First-principles data

| Crystal | Space group | Case | measured | Theory | Result |
|---|---|---|---|---|---|
| ferroelectric lithium niobate | R3c | -1% isotropic strain within the (0001) plane | unstrained LiNbO3 (R3c): electronic permittivity = 4.5 (single crystal, at 1060 nm, square of refractive index at 1.06 um), refractive index = 2.2 (average index), size of the birefringence = 0.09 (single crystal, at 589 nm) | GGA-PBEsol | lowest optical-branch frequency at the BZ center (negative for an imaginary mode) 152.6 cm-1; mean electronic dielectric constant ε$_∞$ 5.461; isotropically averaged refractive index n(λ → ∞) 2.337; birefringence Δn (n$_e$ − n$_o$) -0.025 |
| sinoite (disilicon dinitride oxide) | - | complex formed by H at an interstitial site and H at an interstitial site | - | r²SCAN | binding energy E$_b$ for H$_{\mathrm{i}}^{+}$ + H$_{\mathrm{i}}^{+}$ → (H$_{\mathrm{i}}$-H$_{\mathrm{i}}$)$^{2+}$ (positive = bound) -0.84 eV; binding energy E$_b$ for H$_{\mathrm{i}}^{-}$ + H$_{\mathrm{i}}^{+}$ → (H$_{\mathrm{i}}$-H$_{\mathrm{i}}$)$^{0}$ (positive = bound) 3.34 eV |